## monoclinic AgAlGe2O6 (#15)
HSE06 hybrid DFT results
calculated least direct gap: 3.48 eV
calculated band gap with spin-orbit coupling: 3.21 eV

## HgNpVI6 (P312)
HSE06 hybrid DFT results
calculated least direct gap: 1.33 eV

## Tb2MnO4(PO4) (I-4m2)
HSE06 hybrid DFT results
remark: 4f levels left out
calculated least direct gap: 3.29 eV
calculated band gap with spin-orbit coupling: 3.21 eV

## monoclinic Bi3AuS5 (bismuth gold sulfide) (#12)
r2SCAN+rVV10 results
calculated least direct gap: 0.11 eV
calculated band gap with spin-orbit coupling: 0.00 eV

## orthorhombic ScGaO3 (scandium gallium oxide) (#33)
r2SCAN meta-GGA results
calculated least direct gap: 4.28 eV

## monoclinic Li2Ba2USe5 (lithium barium uranium selenide) (#12)
HSE06 hybrid DFT results
calculated least direct gap: 2.37 eV

## YMoB4 (Pbam)
HSE06 hybrid DFT results
calculated least direct gap: 0.64 eV
observed: band gap = 0.28 eV (resistivity vs temperature)

## cubic Cs2InHfV3O12 (#198)
r2SCAN+U results
calculated least direct gap: 3.66 eV

## rhombohedral NbHSeS (#160)
HSE06 hybrid DFT results
calculated least direct gap: 2.64 eV
calculated band gap with spin-orbit coupling: 2.05 eV

## tetragonal ZnIn2Te4 (zinc indium telluride) (#82)
r2SCANh results
calculated least direct gap: 1.85 eV
observed: smallest direct gap = 1.87 eV (reflectivity)

## monoclinic Ge12O3N14 (#8)
HSE06 hybrid DFT results
calculated least direct gap: 3.70 eV

## monoclinic Ag5Br2F3 (#12)
HSE06 hybrid DFT results
calculated least direct gap: 1.64 eV
calculated band gap with spin-orbit coupling: 1.43 eV

## Sr4Sn2Se9 (Pbam)
HSE06 hybrid DFT results
calculated least direct gap: 1.58 eV
calculated band gap with spin-orbit coupling: 1.54 eV
calculated least direct gap with spin-orbit coupling: 1.54 eV

## monoclinic SrAl2H8 (strontium aluminum hydride) (#12)
HSE06 hybrid DFT results
calculated least direct gap: 5.18 eV
calculated band gap with spin-orbit coupling: 4.63 eV

## rhombohedral AuSiAs (#160)
HSE06+D3 results
calculated least direct gap: 1.82 eV
calculated band gap with spin-orbit coupling: 0.87 eV
density: 7.66 g/cm³
energy above competing phases: 102 meV/atom

## orthorhombic RbAgCdSe2 (rubidium silver cadmium selenide) (#67)
HSE06 hybrid DFT results
calculated least direct gap: 2.54 eV
calculated band gap with spin-orbit coupling: 2.29 eV

## trigonal SrPtPoO6 (#149)
HSE06 hybrid DFT results
calculated least direct gap: 2.72 eV
calculated band gap with spin-orbit coupling: 2.22 eV
calculated least direct gap with spin-orbit coupling: 2.51 eV

## grandidierite MgAl3SiO6(BO3)
HSE06 hybrid DFT results
calculated least direct gap: 6.75 eV

## orthorhombic Ca7SnN6 (calcium tin nitride) (#72)
HSE06 hybrid DFT results
calculated least direct gap: 2.21 eV
calculated band gap with spin-orbit coupling: 2.12 eV
density: 3.40 g/cm³
energy above competing phases: 36 meV/atom

## RbH2PO2 (Pnma)
HSE06 hybrid DFT results
calculated least direct gap: 6.83 eV
calculated band gap with spin-orbit coupling: 6.78 eV

## monoclinic CuHgUI6 (copper mercury uranium iodide) (#5)
HSE06 hybrid DFT results
calculated least direct gap: 0.35 eV

## triclinic C4H12Co2N2O8P2 (#2)
r2SCAN+U+rVV10 results
calculated least direct gap: 4.03 eV

## trigonal Cs2NdTbS4 (cesium neodymium terbium sulfide) (#164)
HSE06 hybrid DFT results
remark: 4f levels left out
calculated least direct gap: 3.51 eV

## Mn3O4F2 (Cm)
HSE06 hybrid DFT results
calculated least direct gap: 2.33 eV